Computed values

With r2SCAN shifted to the HSE06 gap, we obtain for Ca2CuFeO3S in P4/nmm an ordinary index no at 589 nm (E ⊥ c) of 2.44 and an index of refraction along c at a wavelength of 589 nm of 2.31.
With DFT (r2SCAN), we obtain for Sr3Pd4Zn2 in C2/m, no. 12 an unscreened plasma energy of the conduction electrons of 3.97 eV, a lowest principal unscreened plasma frequency of 3.16 eV, a lowest plasmon energy ħω_pl of 6.84 eV, a Q_LSP (−ε′/ε″) at 633 nm of 0.14, a solar-weighted absorptance of an optically thick sample of 44 % and a light transmittance τv of a 10 nm layer of 34 %.
Calculations on Mg8Au2Sn in Cm, no. 8 with DFT (r2SCAN) yield a shortest Mg–Au distance of 2.73 angstrom and a shortest Mg–Sn distance of 2.88 angstrom.
Calculations on Mg3Au2In3 in P-62m with DFT (r2SCAN) yield an ε1 at 633 nm of -32 and an ε2 at 633 nm of 18.
With r2SCAN+rVV10, we obtain for the ScPd3(100) (Pm-3m)/Bi2TeO6(010) (Cmce) interface a minimum interfacial distance of 2.08 angstrom and an interface dipole potential of -0.964 eV.
Calculations on the silicon–vacancy complex (Si_{Ga}–V_{Ga}) in InGaZnO4 in P2/m, no. 10 (ordered arrangement of the alloy atoms) with hybrid DFT (HSE06) (remark: the host may rearrange around Si_Ga–v_Ga(+1); Si_Ga–v_Ga can rearrange into a lower defect; shallow levels aren't counted) yield a highest thermodynamically stable charge state of 1 e.
With DFT (r2SCAN), we obtain for LaNbGe3 in P6_3/mmc, no. 194 an atomic volume of 20.8 A^3/atom.
With hybrid DFT (HSE06), we obtain for Fe2OsBr8 in C2/m, no. 12 a calculated Eg (direct) of 1.49 eV.
With r2SCAN+rVV10 shifted to the HSE06 gap, we obtain for C10H9N3O2 in P-1, no. 2 a refractive index for 589 nm light polarised at an angle of 37° to the a-axis of 1.54, a refractive index at 589 nm for light polarized at 43° to b of 2.02 and an index of refraction at 589 nm for light polarized 22° from the c-axis of 2.31.
With DFT (r2SCAN), we obtain for FeCo2Sn3 in Pmma, no. 51 a largest site-resolved magnetic moment of 2.66 μ_B, a magnetization of 0.00 T and a magnitude of the spin polarisation of the Fermi-level density of states of 0.00 %.
With r2SCAN+U+rVV10, we obtain for VBrCl3 in P2_1/m, no. 11 a splitting between the top valence band and the next same-spin band of 0.16 eV.
Calculations on Rb2CuMnSe4 in Fddd, no. 70 with r2SCAN+rVV10 yield an E_above_hull of 59 meV/atom, a cohesive energy (E_coh) of 3.36 eV atom⁻¹ and a density of 4.45 g/cc.
With DFT (r2SCAN), we obtain for the (001) Ir24Ge2O3 surface in P-1, no. 2 (slab: large) an adsorption energy E_ads of H at the r2SCAN level of -0.77 eV, an OOH adsorption energy using the regularized-restored SCAN (r²SCAN) functional of 4.07 eV and an atomic hydrogen adsorption energy minus OOH adsorption energy from the r²SCAN meta-GGA of -4.84 eV.
With DFT (r2SCAN), we obtain for potassium graphite (KC8) a rigidity modulus of 79 GPa and a modulus of elasticity in tension of 191 GPa.
Calculations on Ag6GaAl in R-3 with DFT (r2SCAN) yield a ρ × λ (worst axis) of 14.7 ×10⁻¹⁶ Ω m².
Calculations on Hf12PbGe4C6Bi in P-6, no. 174 with DFT (r2SCAN) yield an atomic volume of 16.5 A^3/atom.
With r2SCAN + SOC, we obtain for electrons in stannite Cu2ZnSiTe4 in I-42m (remark: The undoped crystal's own electrons and holes change the coefficient by 10 μV/K or more up to 10¹⁸ per cm³ at 600 K and up to 10¹⁹ at 900 K, and the second set's often at heavier doping and lower temperature too. Those values hang on the gap, and on giving electrons and holes the same relaxation time. r2SCAN usually makes a gap too narrow. HSE06 gives these bands a gap of 0.84 eV) a Seebeck coefficient S at T = 600 K and doping concentration 1e+18 cm⁻³ of -292 μV K⁻¹, a Seebeck coefficient S at T = 600 K and doping concentration 1e+19 cm⁻³ of -275 μV K⁻¹, a Seebeck coefficient S at T = 600 K and doping concentration 1e+20 cm⁻³ of -119 μV K⁻¹ and a Seebeck coefficient S at T = 600 K and doping concentration 1e+21 cm⁻³ of -57 μV K⁻¹.
With r2SCAN+rVV10, we obtain for Ge3In2Te6 in R-3m, no. 166 an atomic volume of 28.7 A^3/atom.
Calculations on TiCuSi2 in I4/mmm, no. 139 with DFT (r2SCAN) yield an ε1 at 633 nm of 0.73 and an ε2 at 633 nm of 25.
With HSE06+BSE, we obtain for CsCaSbCl6 in P312, no. 149 a binding energy of the first direct exciton of 1.221 eV, an excitation energy of the lowest-lying bright excitonic state of 3.229 eV and a refractive index at λ = 589 nm from the Bethe–Salpeter equation of 1.982.
Calculations on Zr2NbMoN4 in Pmm2 with MS-PBEl yield a DOS within ~0.2 eV of EF of 0.429 states/eV per atom.
Calculations on GdRhBr6 in C2, no. 5 with hybrid DFT (HSE06) yield a calculated band-gap energy of 2.77 eV.
With RPA@PBEsol, we obtain for MgMnRh2 in Fm-3m, no. 225 (remark: not the ground state; doubtful: it includes the strain energy of another functional's geometry) a ΔEf of -0.37 eV atom⁻¹.
With DFT (r2SCAN), we obtain for BaMnGa3 in Pm-3m, no. 221 a Neel temperature of 1180 K, a MFA critical temperature Tc of 1520 K, a Curie-Weiss temperature θCW of -994 K, a magnon energy bandwidth of 489 meV and a maximum magnon velocity v_max of 190 km s⁻¹.
Calculations on CCl2F3I in Cmce, no. 64 (uniaxial [001] strain of -1.2%) with SOGGA11-X yield a calculated minimum direct band gap of 5.372 eV.
With DFT-PBEsol, we obtain for SrOsIrSe6 in P312, no. 149 a wavenumber of the lowest-lying optical phonon at the Brillouin zone centre (negative if imaginary) of -43.67 cm-1.
With DFT (r2SCAN), we obtain for Lu2OsAg in Fm-3m, no. 225 a wavelength of the reflectance dip of 490 nm and a minimum reflectance of the dip of 42 %.
With r2SCAN+U, we obtain for Ac6PuO12 in R-3, no. 148 an atomic volume of 18.2 A^3/atom.
With rSCAN, we obtain for LaCuAl in P-6m2, no. 187 an atomic volume of 22.8 A^3/atom.
Calculations on R-3c Fe2O3(10-11) on P42/mnm SnO2(100) with r2SCAN+rVV10 yield a work per unit area to separate the interface into two free surfaces of 1.28 J/m², a minimum interfacial distance of 1.94 angstrom and an interface dipole potential of -0.123 eV.
Calculations on CeCr2Si2C in P4/mmm (no spin) with DFT (r2SCAN) yield a rigidity modulus of 124 GPa and a modulus of elasticity in tension of 303 GPa.
With DFT (r2SCAN), we obtain for NaCu5S3 in P6_322, no. 182 a magnetic moment of 0.00 μB/atom.